According to DFT (r2SCAN), Hf2WCo3AlGe2 (Pm) has an electronic density of states near the Fermi level (within about 0.2 eV) of 0.530 states/eV per atom.
According to N12, rhombohedral Al4BAs3Bi2 (R3m) (cell parameters taken from Al4BAs3Sb2) has an electronic density of states near the Fermi level (within about 0.2 eV) of 0.070 states/eV per atom.